DFT results

At the LDA level, BeMgSe2 (P3m1) shows a volume of the unit cell (4 atoms) of 82.67 Å³. According to r²SCAN, Cu3AgS2 (R-3m) has a volume of the unit cell (hexagonal axes) of 286.1 Å³ and a number of formula units Z of 3. At the LDA level, hexagonal close-packed Mg shows a volume of the unit cell of 43.25 Å³ and a number of atoms in the cell of 2. According to r²SCAN, Sn2C (I-4m2) has a volume of the unit cell (12 atoms) of 263.6 Å³ and a volume per atom of 21.97 Å³. According to r²SCAN, Rh4MgNd (F-43m) has a volume of the unit cell (Z = 4) of 413.8 Å³ and a volume per atom of 17.24 Å³. At the vdW-DF-C09 level, Sn5CuO6 (P4mm) shows a volume of the unit cell (Z = 1) of 198.5 Å³ and a volume per atom of 16.54 Å³. According to r2SCAN+U+rVV10, FeF4 (P21/c) has a volume of the unit cell of 118.2 Å³ and a number of formula units Z of 2. According to HSE06, IrLa2Te (R-3m) has a volume of the unit cell (hexagonal axes) of 361.5 Å³ and a number of formula units Z of 3. At the rev-vdW-DF2 level, rock-salt SiC (Fm-3m) shows a volume of the unit cell of 66.69 Å³ and a number of formula units Z of 4. According to PBEsol, Cd2Mg5S4Se3 (R3m) has a volume of the unit cell (hexagonal axes, 42 atoms) of 1035 Å³ and a volume per atom of 24.63 Å³. At the PBEsol level, Zn2Ca2SiGe (P-6m2) shows a volume of the unit cell (6 atoms) of 124.0 Å³ and a volume per atom of 20.66 Å³. At the LDA level, SnPbCsBr5 (Fmmm) shows a volume of the unit cell of 1982 Å³ and a number of atoms in the cell of 64. At the MACE-MPA-0 (machine-learned potential) level, Sc2As (P4/nmm) shows a volume of the unit cell (Z = 2) of 119.2 Å³. According to PBEsol, ZrV4IrGa2 (I4/mmm) has a volume of the unit cell (16 atoms) of 227.8 Å³ and a volume per atom of 14.24 Å³. According to PET-OMat-S (machine-learned potential), Ru4Al4NiCu (P4/m) has a volume of the unit cell of 131.8 Å³ and a number of formula units Z of 1. At the r2SCAN+SOC level, Rh2Ir7 (P-31m) shows a volume of the unit cell (Z = 1) of 127.0 Å³. At the r²SCAN level, CuCrTi2 (P4/mmm) shows a volume of the unit cell of 57.96 Å³, a number of formula units Z of 1 and a volume per atom of 14.49 Å³. According to SevenNet-0 (machine-learned potential), ZnCu6 (R-3) has a volume of the unit cell (hexagonal axes, Z = 3) of 253.7 Å³. At the SCAN level, Li2Pd3Sr (P6/mmm) shows a volume of the unit cell of 104.6 Å³ and a number of atoms in the cell of 6. According to HSE06+D3, GaSBr (Pca21) has a volume of the unit cell of 304.6 Å³ and a number of atoms in the cell of 12. According to r²SCAN, RuLa2Ba (R3m) has a volume of the unit cell (hexagonal axes) of 469.3 Å³ and a number of atoms in the cell of 12. According to HSE03, LaCo2As2 (I4/mmm) (remark: doubtful) has a volume of the unit cell (Z = 2) of 170.3 Å³. At the HSE06 level, Cd3BeSe4 (R3m) shows a volume of the unit cell (hexagonal axes) of 622.1 Å³, a number of atoms in the cell of 24 and a volume per atom of 25.92 Å³. According to PBE, AlCaH5 (C2/c) has a volume of the unit cell of 333.5 Å³, a number of atoms in the cell of 28 and a volume per atom of 11.91 Å³.